compound & space group & case & functional & bulk modulus B [GPa] \\
\hline
OsBe$_4$Ge & F$\bar{4}$3m & in the Be$_4$FeGe lattice & DFT-PBEsol & 273 \\
LiAl2IO6 & R3 & - & PET-OMat-S (machine-learned potential) & 115 \\
SrPt6P2 & Pa-3 & - & DFT-r2SCAN & 183 \\
Zn$_{15}$Pt$_2$Sr$_2$ & R$\bar{3}$m & - & DFT-r2SCAN & 81 \\